Calculated properties

r²SCAN predicts that La2PdAu3Sn2 (space group P3m1) has an average Bader charge of La of 1.66 e, an average Bader charge of Pd of -0.71 e, an average Bader charge of Au of -0.96 e and an average Bader charge of Sn of 0.13 e.